Within r2SCAN+rVV10, P63/mmc C(0001) on Fm-3m TbN(100) is found to have a shortest nearest-neighbor distance across the interface of 3.31 angstrom and an interface dipole Δ of 0.80 eV.

eulytite-type Bi₄Ge₃O₁₂(100)/SiO₂(001) [I4̄2d] was studied in r2SCAN+rVV10, where its shortest nearest-neighbor distance across the interface equals 1.60 angstrom.

Within r2SCAN+rVV10, tetragonal TiAl₃(112)/trigonal BaSb₂O₆(101̄1) is found to have a shortest nearest-neighbor distance across the interface of 1.83 angstrom and an interface dipole Δ of 0.315 eV.

tetragonal CoPt(100)/monoclinic Al₂O₃(100) was studied in r2SCAN+rVV10, where its shortest nearest-neighbor distance across the interface equals 2.27 angstrom and its interface dipole Δ equals 0.758 eV.